Sr2BiIn3O8 [R3m] | r²SCAN | strongest infrared line: 374 cm-1 | strongest infrared line's intensity: 3219 km/mol | total infrared intensity: 8937 km/mol | highest polar longitudinal frequency: 595 cm-1
LiI [P6_3/mmc, #194] | r²SCAN+rVV10 | electron effective mass: 0.46 m_e
KAg2PuCl6 [R-3] | r²SCAN+rVV10 | magnetisation: 0.21 T
InZn2Ag7Sb2 [Cmmm, #65] | r²SCAN | wavelength (dip in reflectance): 530 nm | reflectance (dip in reflectance): 64 %